With PET-OMat-S+D3(BJ) (machine-learned potential), we obtain for WSSe (space group P-3m1) a unit-cell volume of 112.8 Å³ and a number of atoms in the cell of 6.